With r²SCAN, we obtain for an indium substitutional on silicon in chalcopyrite zinc silicon arsenide (on 1 of 8 sublattice sites) a lattice parameter a of 5.611 angstrom, a c-axis lattice parameter of 11.13 angstrom, an average bond length at the dopant site (4 nearest neighbors) of 2.589 angstrom and an atomic volume change ΔΩ/Ω0 of 1.972 %. Calculations on an iron substitutional on manganese in hexagonal MnCoGe (x_Fe = 25%) with GGA-PBEsol yield a DOS within ~0.4 eV of EF of 0.847 states/eV per atom, a DOS spin polarization near EF of -20.38 %, a net magnetic moment of the simulation cell (spin only) of 11.22 μ_B and a maximum site-projected spin moment of 2.678 μ_B. Calculations on V4C in #141 with r²SCAN yield a ρλ product along the least favorable axis of 35.3 ×10⁻¹⁶ Ω m². Calculations on Tl2Mn(SO4)2·6H2O in #14 with r2SCAN+U+rVV10 yield a main component Vzz of the EFG tensor at Tl of -3.72 ×10²¹ V/m², an asymmetry parameter of the electric field gradient at Tl of 0.98, a main component Vzz of the EFG tensor at Mn of -2.13 ×10²¹ V/m², an asymmetry parameter of the electric field gradient at Mn of 0.80, an unsigned quadrupole coupling constant (QCC) of Mn of 17.0 MHz and a highest-frequency Mn NQR line of 4.65 MHz.